DFT results

K2CuAl13Te20 in P1 by r²SCAN+rVV10 -> net magnetic moment 0.00 μB/atom
Rb2HgF5 in C2/c by r²SCAN -> net magnetic moment 0.00 μB/atom
Y2CrO6 in I-42m by r²SCAN+U -> net magnetic moment 0.00 μB/atom
TlS in Fm-3m by r²SCAN -> net magnetic moment 0.00 μB/atom
Nb6MoFe in I4/mmm by r²SCAN -> net magnetic moment 0.00 μB/atom
Ni2TaSi in I4/mmm by r²SCAN -> net magnetic moment 0.00 μB/atom
PbSe4 in P21 by r²SCAN+rVV10 -> net magnetic moment 0.00 μB/atom
SrNi4As2 in Cmmm by r²SCAN -> net magnetic moment 0.08 μB/atom
Hf3Zr3Al2 in R32 by r²SCAN -> net magnetic moment 0.05 μB/atom
CuGe2Sb2 in P3m1 by r²SCAN+rVV10 -> net magnetic moment 0.00 μB/atom
Tl2NiCl5 in I4mm by LDA -> net magnetic moment 0.12 μB/atom
ScIrTe in F-43m by HSE -> net magnetic moment 0.00 μB/atom